First-principles data

Task: estimate the LDA result for Na₃VTe₄ (space group #160) (at 3 GPa).
Answer: volume 25.3 Å³/atom

Q: What does r2SCAN give for ZrCo2Sb2 (space group P-3m1)?
A: The volume is 18.2 Å³/atom.